monoclinic vanadium dioxide in No. 5 by HSE06 => unit cell volume (24 atoms) 273.1 Å³
Na2MoTcO6 in P-1 by r²SCAN => unit cell volume (Z = 1) 112.2 Å³
tetragonal La2Ta3NbRu6 in No. 107 by BEEF-vdW => volume of the conventional unit cell 439.9 Å³, number of formula units Z 2
tetragonal Ta5RuGe2 in No. 115 by PBEsol => cell volume V 128.6 Å³, number of formula units Z 1
trigonal SrZrSeO6 in No. 149 by HSE06 => cell volume 125.5 Å³, number of atoms in the cell 9, volume per atom 13.95 Å³
triclinic C2H6N10O2 in No. 2 by rVV10 => cell volume V (Z = 1) 175.9 Å³
monoclinic Ba2LuScAu2Te6 in No. 12 by SevenNet-l3i5 (machine-learned potential) => cell volume 765.9 Å³, number of atoms in the cell 24, volume per atom 31.91 Å³
rhombohedral Hf4CN3 in No. 166 by PBEsol => volume of the conventional unit cell (hexagonal axes) 277.4 Å³, number of atoms in the cell 24